Computed values

Ni3PdIn4 (space group Im-3m, #229) | HSE12 | volume of the conventional unit cell 251.1 Å³ | number of formula units Z 2
Na3V4O8 (space group Pmm2, #25) | DFT-r2SCAN | volume of the conventional unit cell (15 atoms) 164.1 Å³
Ca2IrRhAl (space group Imm2) | DFT-r2SCAN | volume of the conventional unit cell 203.9 Å³ | number of atoms in the cell 10
Zn2SnSiO6 (space group R3, #146) | DFT-PBEsol | volume of the conventional unit cell (hexagonal axes) 295.5 Å³ | number of atoms in the cell 30
WP (space group P63/mmc) | DFT-r2SCAN | volume of the conventional unit cell 57.76 Å³ | number of formula units Z 2 | volume per atom 14.44 Å³
NbAu2 (space group I4/mmm, #139) | WC | volume of the conventional unit cell 103.1 Å³ | number of atoms in the cell 6
ThGa12 (space group Fm-3m, #225) | DFT-r2SCAN | volume of the conventional unit cell (Z = 4) 1144 Å³
D022 VNi3 | LAK | volume of the conventional unit cell (8 atoms) 91.19 Å³
RuW2MoC4 (space group Pmm2, #25) | SevenNet-0 (machine-learned potential) | volume of the conventional unit cell (Z = 1) 83.75 Å³ | volume per atom 10.47 Å³
Tb2MgPd2 (space group P4/mbm, #127) | DFT-r2SCAN | volume of the conventional unit cell 222.0 Å³ | number of formula units Z 2 | volume per atom 22.20 Å³
Li2PbSnS2Se2 (space group P-42_1m, #113) | DFT-r2SCAN | volume of the conventional unit cell 402.8 Å³ | number of formula units Z 2
KTeSe (space group I-42d, #122) | DFT-r2SCAN | volume of the conventional unit cell (Z = 16) 1750 Å³
Zn3AlAs3 (space group P4_2/nmc, #137) | r2SCAN+rVV10 | volume of the conventional unit cell (Z = 8) 1166 Å³
D022 VAl3 | DFT-r2SCAN | volume of the conventional unit cell 115.9 Å³ | number of formula units Z 2 | volume per atom 14.49 Å³
BeZnPb2SbPAs2 (space group P1, #1) | optPBE-vdW | volume of the conventional unit cell 215.0 Å³ | number of atoms in the cell 8
TiRuO4 (space group C2/m, #12) | SevenNet-0 (machine-learned potential) | volume of the conventional unit cell (Z = 4) 302.1 Å³
Li3LuAs2 (space group P-3m1) | DFT (LDA) | volume of the conventional unit cell 95.12 Å³ | number of formula units Z 1
Y7Pt3 (space group P6_3mc, #186) | DFT-PBEsol | volume of the conventional unit cell 513.6 Å³ | number of atoms in the cell 20
Mg2HgSSe2 (space group Cmc2_1, #36) | DFT-r2SCAN | volume of the conventional unit cell (Z = 4) 625.1 Å³
B3 AlP | PW91 | volume of the conventional unit cell 169.8 Å³ | number of atoms in the cell 8 | volume per atom 21.23 Å³
ScInGa2N4 (space group P2/m, #10) | DFT-PBEsol | volume of the conventional unit cell 85.22 Å³ | number of formula units Z 1 | volume per atom 10.65 Å³
FrAlTe2 (space group P63/mmc) | DFT-HSE06 | volume of the conventional unit cell (8 atoms) 273.5 Å³
SrMgO4 (space group C2, #5) | r2SCAN+D3(BJ)-ATM | volume of the conventional unit cell (Z = 2) 145.6 Å³ | volume per atom 12.13 Å³
FeCo4Ni3 (space group P3m1) | DFT-PBEsol | volume of the conventional unit cell (Z = 1) 83.57 Å³